First-principles data

compound & space group & functional & result \\
\hline
inverse spinel zinc orthostannate (Zn2SnO4) & Imma & r²SCAN, harmonic, at constant volume & harmonic heat capacity C$_V$ at 298 K (r2SCAN) 137.2 J/(mol K) \\
ZnMnF4 & P21/c & r²SCAN+U & vib. entropy (50 K) 10.8 J/(mol K); vib. entropy (100 K) 42.0 J/(mol K); vib. entropy (200 K) 105.0 J/(mol K); vib. entropy (298 K) 154.2 J/(mol K); vib. entropy (600 K) 251.4 J/(mol K); vib. entropy (1000 K) 325.8 J/(mol K) \\
Y2ZnCo3 & R-3m & PBEsol+DMFT & γ 30.798 mJ/(mol K²) \\
orthorhombic Y$_2$Pt$_3$P & Fmmm & r²SCAN & E above hull 69 meV atom⁻¹; cohesive energy 6.08 eV per atom; electronic density of states at the Fermi level N(E$_F$) 0.29 per eV per atom; Sommerfeld parameter γ from the bare DOS at E$_F$ 4.02 mJ/(mol K²); density ρ 11.08 g/cm^3; heat of formation with spin-orbit effects included -1.276 eV per atom \\